Task: estimate the DFT-r2SCAN result for barium metatantalate (space group Pbam).
Answer: bulk over shear modulus 1.96, longitudinal sound speed 5.40 km/s, transverse sound speed 2.98 km/s, mean sound speed 3.32 km/s, Debye temperature 411 K and minimum lattice thermal conductivity 1.1 W/(m K)

Task: estimate the DFT-r2SCAN result for Ca₅Zn₂Sn (space group I4/mcm) (remark: metallic, and in good metals electrons carry most of the heat).
Answer: bulk over shear modulus 1.90, longitudinal sound speed 4.22 km/s, transverse sound speed 2.34 km/s, mean sound speed 2.61 km/s, Debye temperature 251 K and minimum lattice thermal conductivity 0.51 W/(m K)

Q: What does DFT-r2SCAN give for orthorhombic CaGe₂O₅?
A: The bulk over shear modulus is 1.81, the longitudinal sound speed is 7.56 km/s, the transverse sound speed is 4.26 km/s, the mean sound speed is 4.74 km/s, the Debye temperature is 638 K and the minimum lattice thermal conductivity is 1.8 W/(m K).

Task: estimate the r2SCAN+rVV10 result for K₂ZrAs₂S₆ (space group P3̄).
Answer: bulk over shear modulus 1.91, longitudinal sound speed 4.49 km/s, transverse sound speed 2.49 km/s, mean sound speed 2.77 km/s, Debye temperature 281 K and minimum lattice thermal conductivity 0.61 W/(m K)

Task: estimate the r2SCAN+rVV10 result for C7H5CuN4S (space group P21/c).
Answer: bulk over shear modulus 2.60, longitudinal sound speed 3.54 km/s, transverse sound speed 1.79 km/s, mean sound speed 2.00 km/s, Debye temperature 269 K and minimum lattice thermal conductivity 0.80 W/(m K)

Task: estimate the r2SCAN+U result for SrNi2V2O8 (space group R-3).
Answer: bulk over shear modulus 1.89, longitudinal sound speed 5.59 km/s, transverse sound speed 3.12 km/s, mean sound speed 3.47 km/s, Debye temperature 452 K and minimum lattice thermal conductivity 1.3 W/(m K)

Task: estimate the r2SCAN+rVV10 result for niobium ditelluride (space group P6₃/mmc) (remark: metallic, and in good metals electrons carry most of the heat).
Answer: bulk over shear modulus 1.33, longitudinal sound speed 2.93 km/s, transverse sound speed 1.79 km/s, mean sound speed 1.98 km/s, Debye temperature 196 K and minimum lattice thermal conductivity 0.40 W/(m K)

Task: estimate the DFT-r2SCAN result for TbRuB₂ (space group Pnma) (remark: metallic, and in good metals electrons carry most of the heat).
Answer: bulk over shear modulus 1.71, longitudinal sound speed 6.05 km/s, transverse sound speed 3.47 km/s, mean sound speed 3.86 km/s, Debye temperature 495 K and minimum lattice thermal conductivity 1.3 W/(m K)